DFT results

r2SCAN+D4 run on Nb2CSe2 in R-3m, #166 finished: theoretical density = 6.74 g/cc, DOS at the Fermi level = 0.15 per eV per atom
PBEsol run on diamond (carbon), +1.6% uniaxial strain parallel to [001] finished: CBM effective mass = 0.39 mₑ; vs expt.: unstrained C (diamond, Fd-3m): electron mass 0.386 m_e (single crystal, conductivity, time-resolved cyclotron resonance)
MACE-MPA-0 (machine-learned potential) run on Al3Ag in P4/mmm, #123 finished: ΔH_f = 0.0 eV per atom
r2SCAN run on NiPt3Be2 in Cmcm, #63 finished: net magnetic moment μ = 0.0 μB per atom